DFT results

| crystal | space group | functional | enthalpy of formation [eV per atom] |
|---|---|---|---|
| HfZr2CN2 | I4mm, no. 107 | r2SCAN+SOC | -1.68 |
| Li4B2O5 | C2/c, no. 15 | r2SCAN meta-GGA | -2.43 |